DFT results

| Crystal | Space group | Functional | Volume of the conventional unit cell (Z = 1) [Å³] | Volume per atom [Å³] |
|---|---|---|---|---|
| Cs3BrI2 | P4/mmm | DFT (LDA) | 245.1 | 40.86 |